DFT results

At the r²SCAN with the coupling to phonons level, orthorhombic BaAg3Al5 (Cmcm) shows a Sommerfeld coefficient γ in r2SCAN of 9.91 mJ/(mol K²).
At the r²SCAN with the coupling to phonons level, orthorhombic Y3As2Se (Immm) shows a Sommerfeld coefficient γ in r2SCAN of 4.37 mJ/(mol K²).